First-principles data

* cubic hafnium tungsten carbide (Hf3WC4) (Pm-3m, No. 221): PBEsol volume of the conventional unit cell (8 atoms) 92.64 Å³
* tetragonal strontium nickel germanide (SrNi2Ge2) (I4/mmm, No. 139): r2SCAN volume of the conventional unit cell 178.1 Å³, number of atoms in the cell 10
* cubic potassium barium antimonide (KBaSb) (F-43m, No. 216): LDA volume of the conventional unit cell 517.5 Å³, number of formula units Z 4
* rhombohedral intermetallic Co3NiCu (R3m, No. 160): EAM (force field) cell volume V (hexagonal axes) 168.3 Å³, number of atoms in the cell 15
* tetragonal iron nickel silicide (FeNiSi4) (P4/mmm, No. 123): PET-OMat-S (machine-learned potential) cell volume V (Z = 1) 78.10 Å³
* wurtzite AlN (P63mc): SCAN conventional cell volume (Z = 2) 41.36 Å³
* monoclinic zirconium tungsten molybdenum nitride (ZrW2MoN4) (P2/m, No. 10): PBEsol cell volume (Z = 1) 82.97 Å³, volume per atom 10.37 Å³
* orthorhombic scandium titanium nitride (ScTi3N4) (Cmmm, No. 65): GFN1-xTB (tight binding) conventional cell volume (16 atoms) 149.2 Å³
* rhombohedral cesium gadolinium sulfide (Cs5GdS4) (R3, No. 146): PBE unit-cell volume (hexagonal axes) 1588 Å³, number of formula units Z 3
* hexagonal ordered Ta0.5Nb0.5N (P-6, No. 174): PBE cell volume (12 atoms) 139.0 Å³, volume per atom 11.59 Å³
* Ti3Mo2Si3C8 (P3m1): r2SCAN conventional cell volume (Z = 1) 192.0 Å³, volume per atom 12.00 Å³
* monoclinic Cu2S3Sn: optB88-vdW conventional cell volume (24 atoms) 494.6 Å³
* pyrochlore Lu2O7Ti2: r2SCAN+D3(BJ)-ATM unit cell volume 994.2 Å³, number of atoms in the cell 88
* V5RuGe2 (P-4m2): r2SCAN+D3(BJ)-ATM cell volume 104.5 Å³, number of formula units Z 1, volume per atom 13.06 Å³
* hexagonal intermetallic TaWIr6 (P-6m2, No. 187): r2SCAN unit cell volume (Z = 1) 116.9 Å³, volume per atom 14.62 Å³
* C40 VSi2 (P6222): PBEsol unit cell volume (Z = 3) 112.9 Å³